First-principles data

Formula & Space group & Functional & Remark & Result \\
\hline
Fe-Ni compound Fe3Ni5 & P4/mmm & EAM (force field) & - & unit cell volume (8 atoms) 83.52 Å³ \\
Ru-Co-Ag compound RuCo3Ag & R3m & MACE-MPA-0 (machine-learned potential) & - & unit cell volume (hexagonal axes, Z = 3) 196.7 Å³ \\
AlB4N5 & I-4 & PBEsol & - & unit cell volume (Z = 2) 133.6 Å³; volume per atom 6.679 Å³ \\
magnesium tin sulfide MgSnS3 & P1 & r2SCAN & - & unit cell volume 221.4 Å³; number of formula units Z 2 \\
sulvanite copper niobium selenide & - & r2SCAN & - & volume of the conventional unit cell 181.6 Å³; number of formula units Z 1; volume per atom 22.70 Å³ \\
cesium zinc bismuth arsenide CsZn4BiAs2 & P4/mmm & r2SCAN & - & conventional cell volume 203.1 Å³; number of atoms in the cell 8; volume per atom 25.39 Å³ \\
potassium hafnium ruthenium oxide K2HfRuO6 & Fm-3m & TM & doubtful & unit-cell volume 508.1 Å³; number of formula units Z 4 \\
YbGa2Al2 & I4/mmm & TM & - & unit-cell volume (Z = 2) 185.7 Å³ \\